Calculations on Rb₃Cr₂Br₉ [No. 194] with r2SCAN+U+rVV10 yield an E_form of -1.47 eV/atom.

Calculations on Mg₆As [No. 6] with r²SCAN yield an E_form of -0.23 eV/atom.